compound & symmetry & system & functional & remark & result \\
\hline
Pd3P contact to SiGe(110) & - & - & r2SCAN with HSE06 band edges & this method failed its lab check & Schottky barrier Φn 0.75 eV; Schottky barrier Φp 0.28 eV \\
ScHfZr2 & Cmmm & - & HSE06 & doubtful: it includes the strain energy of another functional's geometry & formation energy per atom 0.11 eV atom⁻¹ \\
KLi2NpBr6 & R3 & - & r2SCAN+U & - & magnetic polarization J 0.15 T \\
ScTi4Fe5 & P4/mmm & - & r2SCAN & - & shortest Ti–Fe distance 2.49 angstrom; shortest Sc–Fe distance 2.69 angstrom \\
RbNbOCl4 & C2 & - & r2SCAN+rVV10 & - & Rb 4p electron count per atom (filled states) 6.0; mean energy of the filled rubidium 4p states measured from the valence band edge -8.37 eV; Nb 4d electron count per atom (filled states) 2.8; mean energy of the filled niobium 4d states measured from the valence band edge -2.87 eV; O 2p electron count per atom (filled states) 4.6; mean energy of the filled oxygen 2p states measured from the valence band edge -2.56 eV \\
HfGa2Al & I-4m2 & - & r2SCAN & - & plasma frequency ωp 5.33 eV; rms Fermi velocity ⟨v_F²⟩^(1/2) 8.54 ×10⁵ m/s; ρλ 15.2 ×10⁻¹⁶ Ω m²; ωp,min 4.91 eV; largest intraband plasma frequency 5.53 eV; electrical resistivity times electron mean free path (ρ·λ) for transport along the best axis 14.6 ×10⁻¹⁶ Ω m² \\
NiMnAsO6 & P-31c & - & r2SCAN+U & - & plasma frequency ωp 1.62 eV; rms Fermi velocity ⟨v_F²⟩^(1/2) 1.60 ×10⁵ m/s; ρλ 32.2 ×10⁻¹⁶ Ω m²; ωp,min 1.33 eV; largest intraband plasma frequency 2.09 eV; electrical resistivity times electron mean free path (ρ·λ) for transport along the best axis 20.6 ×10⁻¹⁶ Ω m² \\
C16H28Cl6MnN4 & P-1 & - & r2SCAN+rVV10 & - & density-of-states mass of conduction electrons 4.4 m_e; effective density of states at the conduction band edge at room temperature 2.3e+20 cm⁻³; energy of the next same-spin conduction band above the lowest conduction band 0.04 eV; spin splitting between the conduction band edges 0.00 eV; hole effective mass 36 m_e; valence band DOS mass 7.7 m_e \\
Al3AsSe3 & Cm & at 300 K & r2SCAN+rVV10 & - & lattice thermal conductivity (kL) 11 W m⁻¹ K⁻¹; monoisotopic lattice thermal conductivity 12 W m⁻¹ K⁻¹; lattice thermal conductivity κL for 100 nm grains 6.3 W m⁻¹ K⁻¹; phonon thermal diffusivity Dph 7.3 mm²/s; volumetric heat capacity at constant volume 1.53 MJ/(m³ K); anharmonic linewidth/frequency (heat-capacity-weighted, %) 0.69 \\
MgSbAsO6 & P-31c & - & r2SCAN & without LO-TO splitting & ω_max(Γ) 739 cm^-1 \\
Co2VGe & Fm-3m & - & r2SCAN & - & electronic density of states at the Fermi level N(EF) 0.73 per eV per atom \\
CaMgGe & Pnma & hole transport & HSE06 with spin–orbit coupling & - & S (600 K, doping 1e+19 cm⁻³) 226 uV/K; S (600 K, doping 1e+20 cm⁻³) 136 uV/K; S (600 K, doping 1e+21 cm⁻³) 68 uV/K \\
Mg8Zn & I4/mmm & - & r2SCAN & - & Fermi-level DOS projected onto Zn 3d orbitals (per eV per Zn atom) 0.005 \\
A15 W & - & Pb_W center (12-fold site), 1-in-32 replacement & optB86b-vdW & - & N(E) within ~0.4 eV of EF 0.570 states/eV per atom \\
CaMgNi10 & Pmmm & - & r2SCAN with spin–orbit coupling & - & magnetocrystalline anisotropy coefficient 0.93 MJ/m³; magnetocrystalline energy 0.090 meV per magnetic atom; μ₀H_K 6.0 T; hardness parameter κ 2.78; theoretical maximum energy product 30 kJ/m³; spin-only saturation magnetization μ₀M_s 0.39 T \\
Pr2O2S & P-3m1 & - & r2SCAN & - & energy separation ΔE to the next valence band 0.00 eV \\
Li4Sn3V5O16 & P1 & - & r2SCAN+U & - & net magnetization 0.32 Bohr magnetons per atom \\
W3MoSe4Te4 & P-6m2 & Ta substituting for Mo, 1 in 4 & r2SCAN & - & calculated largest energy gap near the Fermi level 0.270 eV; calculated energy gap between occupied and unoccupied states 0.000 eV \\
Cs3Ta2S11 & P21/c & - & r2SCAN+rVV10 & - & calculated smallest direct gap 1.93 eV; calculated band-gap energy (incl. SOC) 1.88 eV \\
Na2CuMnF8 & C2/m & - & r2SCAN+U & - & G 17.2 GPa; elastic modulus (E) 45.9 GPa; Poisson's ratio 0.33; ρ_calc 3.46 g/cm3; bulk modulus 41.9 GPa; universal anisotropic index 11 \\
KBPO4F & Cc & - & r2SCAN shifted to the HSE06 gap & - & lowest photon energy with direct absorption coefficient α_dir ≥ 1 μm⁻¹ 8.80 eV; calculated onset–gap separation (E_onset − E_gap) 0.57 eV; lowest photon energy with direct absorption coefficient α_dir ≥ 10 μm⁻¹ 9.94 eV; absorption coefficient at 589 nm from direct transitions 0.00 per μm; maximum theoretical PV efficiency for a 0.5-micrometer-thick absorber (direct absorption only) 0.0 % \\
anatase TiO2 & I41/amd & Al on Ti's site next to Mg on Ti's site & HSE06 & shallow levels aren't counted & lowest stable charge state q_min -3 e \\
Y3Cu2Al4 & C2/m & - & r2SCAN & - & unscreened Drude ħω_p 3.29 eV; lowest principal unscreened plasma frequency 2.91 eV; position of the lowest plasmon resonance 13.66 eV; quasi-static Q_LSPR (−ε1/ε2) at 633 nm 0.35; total solar absorptance of an opaque surface 43 %; visible light transmittance of a 10 nm film 39 % \\
TiCo6Ge6 & P6/mmm & - & optB86b-vdW & doubtful: it includes the strain energy of another functional's geometry & formation energy per atom -0.31 eV atom⁻¹ \\